DFT results

crystal; space group; system; functional; remark; result
Na2CuMgBr5; Cmc21; -; r2SCAN+rVV10 shifted to the HSE06 gap; -; "direct-transition absorption onset at α = 1 × 10⁴ cm⁻¹ 3.87 eV; theoretical absorption threshold measured from the band-gap energy 0.52 eV; direct-transition absorption onset at α = 10 × 10⁴ cm⁻¹ 5.47 eV; α_direct at λ = 589 nm 0.00 per μm; ideal solar cell efficiency for a 0.5 μm thick absorber with direct absorption only 0.8 %"
MoTl2Cl2F4; C2/m, monoclinic; -; r2SCAN+U; -; electron effective mass me* along the b direction 7.0 m0
HgAg2GeTe3S; Cm, monoclinic; -; r2SCAN+rVV10; -; "r.m.s. amplitude of vibration of germanium parallel to the a axis at 298 K 0.134 Å; rms displacement of Ge along the b axis at 298 K 0.120 Å; rms vibrational amplitude of germanium in the c direction at 298 K 0.125 Å; r.m.s. amplitude of vibration of tellurium parallel to the a axis at 298 K 0.158 Å; rms displacement of Te along the b axis at 298 K 0.147 Å; rms vibrational amplitude of tellurium in the c direction at 298 K 0.146 Å"
Sc6N5; C2/m; (131) surface, ending in Sc6N5 over Sc6N5; DFT-r2SCAN; -; direction-averaged surface stress (tensile positive) 2.8 N/m
Bi2SeS2; Immm, orthorhombic; CB electrons; r2SCAN + SOC; The undoped crystal's own electrons and holes change the coefficient by 10 μV/K or more up to 10¹⁹ per cm³ at 600 K and up to 10¹⁹ at 900 K, and the second set's often at heavier doping and lower temperature too. Those values hang on the gap, and on giving electrons and holes the same relaxation time. r2SCAN usually makes a gap too narrow. HSE06 gives these bands a gap of 0.41 eV; "Seebeck coefficient (1e+18 cm⁻³ doping, 900 K) -80 μV/K; Seebeck coefficient (1e+19 cm⁻³ doping, 900 K) -164 μV/K; Seebeck coefficient (1e+20 cm⁻³ doping, 900 K) -201 μV/K; Seebeck coefficient (1e+21 cm⁻³ doping, 900 K) -80 μV/K"
Tl2CuVSe4; Fddd; (013) surface; r2SCAN+rVV10; -; specific surface energy 0.26 J/m^2
ZnAu4Pd; C2/m, monoclinic; -; DFT-r2SCAN; -; "imaginary part of the dielectric constant due to interband transitions at 3 eV 8.8; imaginary part of the dielectric constant due to interband transitions at 5 eV 5.6"
AlInTe3; Cc, monoclinic; -; HSEsol; -; net magnetic moment μ 0.00 Bohr magnetons per atom
NbTiLaO6; C2, monoclinic; -; DFT-r2SCAN; signs depend on the cell's orientation; "piezoelectric matrix element d14 (strain-charge form) 0.6 pC/N; piezoelectric matrix element d16 (strain-charge form) 0.6 pC/N; piezoelectric matrix element d21 (strain-charge form) 0.3 pC/N; piezoelectric matrix element d22 (strain-charge form) 0.2 pC/N; piezoelectric matrix element d23 (strain-charge form) -0.2 pC/N; piezoelectric matrix element d25 (strain-charge form) 0.7 pC/N"
GeS(100)/NbRuSb(110) stack; -; -; r2SCAN+rVV10; -; "work of separation per unit area 1.31 J/m^2; minimum atom–atom distance between film and substrate 2.41 Å; interface dipole barrier -0.07 eV"
In0.1875Ga0.8125As0.25Sb0.75/In0.1875Al0.75Ga0.0625As0.1875Sb0.8125 on a (001) GaSb substrate; -; -; HSE06 + SOC; -; "conduction band discontinuity ΔEc (positive if higher in In0.1875Al0.75Ga0.0625As0.1875Sb0.8125) 0.804 eV; valence band discontinuity ΔEv (positive if higher in In0.1875Ga0.8125As0.25Sb0.75) 0.323 eV; theoretical bandgap of In0.1875Ga0.8125As0.25Sb0.75 0.313 eV; theoretical bandgap of In0.1875Al0.75Ga0.0625As0.1875Sb0.8125 1.44 eV"
a-Hf0.67Si0.18Bi0.15O1.93; -; -; r2SCAN+rVV10; a learned potential made the glass; density ρ 7.99 g/cm³
TaEu2CaO6; P21/c, monoclinic; -; DFT-HSE06; -; theoretical bandgap energy 0.00 eV
a-Al–N (50 at.% Al and 50 at.% N); -; Te_Al center, averaged over sites; DFT-r2SCAN; "the same calculation in HSE06 failed its lab check in oxides; a learned potential made the glass"; "charge-state transition level (2+/+) referenced to the VBM -0.15 eV; charge-state transition level (+/0) referenced to the VBM 1.73 eV"
ordered Hf0.5Zr0.5O2; Cmmm, orthorhombic; Al_Zr center; DD-RSH-CAM; -; "charge-state transition level (3+/2+) referenced to the VBM 1.23 eV; charge-state transition level (3+/2+) under the CBM 5.22 eV; charge-state transition level (0/-) referenced to the VBM 1.79 eV; charge-state transition level (0/-) under the CBM 4.65 eV"
AlIr2Sn2; P-3m1; -; DFT-HSE06; without LO-TO splitting; maximum zone-center phonon frequency (no LO-TO splitting) 290 cm^-1